Calculated properties

We ran r²SCAN+U on SrFe2O4 (No. 53) and found that its volume of the unit cell is 198.9 Å³ and its number of formula units Z is 2. We ran PBEsol on Pb4SSe3 (Pmm2) and found that its unit cell volume is 221.2 Å³ and its number of formula units Z is 1. When wurtzite ZnO is calculated with PBEsol, the cell volume V is 47.11 Å³ and the number of formula units Z is 2. We ran r²SCAN+rVV10 on Cd9Br16 (R-3) and found that its unit cell volume (hexagonal axes) is 2072 Å³ and its number of formula units Z is 3. When Mg4ZrPd5 (No. 123) is calculated with r2SCAN, the unit cell volume (10 atoms) is 162.2 Å³. When NbPtPb (No. 189) is calculated with PBEsol, the unit cell volume (9 atoms) is 167.6 Å³ and the volume per atom is 18.63 Å³. When K3AlP2 (No. 15) is calculated with MACE-MPA-0+D3(BJ) (machine-learned potential) (remark: doubtful: it relaxed to a cell whose proportions differ from the given one's by over 8%), the cell volume is 849.4 Å³ and the number of formula units Z is 4. We ran r²SCAN+rVV10 on Zr2As2Te (P4/nmm) and found that its unit cell volume is 447.0 Å³ and its number of formula units Z is 4. When Ba3Sn2O7 (No. 139) is calculated with MACE-MPA-0+D3(BJ) (machine-learned potential), the cell volume is 377.0 Å³ and the number of formula units Z is 2. We ran LDA on Li4HgN2 (No. 166) and found that its unit cell volume (hexagonal axes) is 220.8 Å³ and its number of atoms in the cell is 21. When CsTl2NbTe4 (No. 121) is calculated with MACE-MPA-0 (machine-learned potential), the volume of the unit cell is 666.8 Å³ and the number of atoms in the cell is 16. When Cd2Mg3ZnO6 (No. 1) is calculated with r2SCAN, the volume of the unit cell is 159.0 Å³, the number of formula units Z is 1 and the volume per atom is 13.25 Å³. When CuAg2TeS3Br (No. 8) is calculated with PBE, the unit cell volume is 391.1 Å³ and the number of atoms in the cell is 16. We ran SevenNet-l3i5+D3(BJ) (machine-learned potential) on RbNa2Au3Sb2 (No. 166) and found that its volume of the unit cell (hexagonal axes, 24 atoms) is 630.7 Å³ and its volume per atom is 26.28 Å³. When ordered Cd0.75Zn0.25S0.75Se0.25 (No. 156) is calculated with Stillinger-Weber (force field), the cell volume (8 atoms) is 194.6 Å³ and the volume per atom is 24.32 Å³. We ran PBEsol on BePbSb2 (No. 122) and found that its conventional cell volume is 458.3 Å³ and its number of formula units Z is 4. When ordered Mg0.5Zn0.5O (No. 164) is calculated with rigid-ion Morse (force field), the unit cell volume (12 atoms) is 111.4 Å³. We ran LAK on W2GeSiO8 (C2/m) and found that its unit-cell volume is 239.1 Å³, its number of formula units Z is 2 and its volume per atom is 9.964 Å³. We ran r2SCAN on CsTaWO6 (Imma) and found that its unit cell volume is 560.9 Å³ and its number of atoms in the cell is 36. When HfB12 (Fm-3m) is calculated with r2SCAN, the cell volume V is 400.9 Å³, the number of atoms in the cell is 52 and the volume per atom is 7.710 Å³. When AgHgI3 (No. 9) is calculated with r²SCAN+rVV10, the unit-cell volume (20 atoms) is 749.6 Å³. We ran PBEsol on ordered Cd0.5Hg0.5SnSe2 (No. 10) and found that its volume of the unit cell is 195.2 Å³ and its number of atoms in the cell is 8. When MgLaAgSiGe (C2221) is calculated with r²SCAN+SOC, the unit-cell volume (Z = 4) is 418.6 Å³ and the volume per atom is 20.93 Å³. We ran PBE on SmMn2SiC (Cmcm) and found that its unit cell volume (20 atoms) is 283.6 Å³ and its volume per atom is 14.18 Å³. We ran LDA on BiInO3 (No. 161) and found that its cell volume V (hexagonal axes, 30 atoms) is 415.4 Å³ and its volume per atom is 13.85 Å³. When Sr3V2WO9 (No. 123) is calculated with r2SCAN, the volume of the unit cell (15 atoms) is 178.7 Å³. We ran SevenNet-l3i5 (machine-learned potential) on TlPbBr3 (No. 221) and found that its unit cell volume is 210.6 Å³ and its number of formula units Z is 1. We ran r2SCAN on ZrHg3SiTe (No. 129) and found that its unit cell volume (Z = 2) is 299.6 Å³. When AgGa (No. 166) is calculated with r2SCAN, the unit-cell volume (hexagonal axes) is 205.2 Å³, the number of formula units Z is 6 and the volume per atom is 17.10 Å³. We ran PBEsol on SrH2F4 (No. 70) and found that its cell volume is 688.7 Å³ and its number of formula units Z is 8. We ran MACE-MPA-0 (machine-learned potential) on Pb2TeO5 (No. 15) and found that its cell volume (32 atoms) is 500.9 Å³. We ran r2SCAN on ordered BaSn0.25Ge0.75O3 (No. 1) and found that its conventional cell volume is 348.2 Å³ and its number of atoms in the cell is 20.